Calculated properties

## Ca3Cd2As2Se2 (R-3m)
r2SCAN+rVV10 results
cell volume (hexagonal axes, 27 atoms): 669.9 Å³
volume per atom: 24.81 Å³

## B2 CoAl (Pm-3m)
BEEF-vdW results
cell volume: 23.34 Å³
number of atoms in the cell: 2
volume per atom: 11.67 Å³

## PbAgNi2 (I4/mmm, No. 139)
EAM (force field) results
cell volume (8 atoms): 138.7 Å³
volume per atom: 17.34 Å³

## SnFeMn2 (P4/mmm, No. 123)
DFT (r2SCAN) results
remark: doubtful
cell volume (4 atoms): 62.44 Å³

## In2PAs (P3m1)
PET-OMat-S (machine-learned potential) results
cell volume: 112.1 Å³
number of atoms in the cell: 4

## Eu4PdIn12 (Im-3m)
PBE+U results
cell volume: 914.3 Å³
number of atoms in the cell: 34

## Si3O2F6 (C2/c, No. 15)
hybrid DFT (HSE06) results
cell volume (44 atoms): 755.9 Å³

## WNb2TaC2 (P3m1, No. 156)
DFT-PBE results
cell volume (Z = 2): 164.4 Å³

## Ga4In2As5Sb (P3m1, No. 156)
PBE+D3 results
cell volume: 313.5 Å³
number of atoms in the cell: 12
volume per atom: 26.13 Å³

## CrW2 (Cmcm, No. 63)
DFT (r2SCAN) results
cell volume: 174.0 Å³
number of atoms in the cell: 12

## AlGa3O6 (Cm, No. 8)
GFN1-xTB (tight binding) results
cell volume: 221.1 Å³
number of formula units Z: 2

## NbS (P-6m2, No. 187)
hybrid DFT (HSE06) results
cell volume (2 atoms): 30.50 Å³

## BiSbTe3 (P2_1/m, No. 11)
PET-OMAD-S+D3(BJ) (machine-learned potential) results
cell volume (Z = 2): 305.8 Å³

## Sr4SSe3 (R-3m, No. 166)
PET-OMat-S (machine-learned potential) results
cell volume (hexagonal axes): 729.7 Å³
number of formula units Z: 3

## InLiSi2O6 pyroxene
DFT-PBEsol results
cell volume: 452.4 Å³
number of formula units Z: 4
volume per atom: 11.31 Å³

## In2Hf3 (R-3m, No. 166)
DFT (LDA) results
cell volume (hexagonal axes, Z = 3): 306.5 Å³
volume per atom: 20.43 Å³